Calculated properties

tetragonal MoTa2NbC4 (P4/mmm)
functional: SevenNet-l3i5 (machine-learned potential)
ΔEf: -0.4 eV atom⁻¹

TaNb2Mn3Co3Ga3 (Imm2)
functional: HSE06 hybrid DFT
ΔEf: 0.1 eV atom⁻¹

monoclinic YScHfSe5 (C2/m)
functional: r²SCAN+rVV10
ΔEf: -1.8 eV atom⁻¹

hexagonal Sc3CoIn (P63/mmc)
functional: HSE06 hybrid DFT
remark: doubtful: it includes the strain energy of another functional's geometry
ΔEf: -0.3 eV atom⁻¹

cubic RuPd3 (Pm-3m)
functional: RPA@r²SCAN
ΔEf: 0.2 eV atom⁻¹

orthorhombic YPd6In5 (Cmmm)
functional: r2SCAN meta-GGA
ΔEf: -0.7 eV atom⁻¹

YAP (yttrium orthoaluminate)
functional: PBE0
ΔEf: -3.5 eV atom⁻¹
expt.: formation enthalpy -1813.4 kJ/mol (perovskite, 298 K)

monoclinic Ga2Se2S (Cm)
functional: vdW-DF3-opt1
ΔEf: -0.6 eV atom⁻¹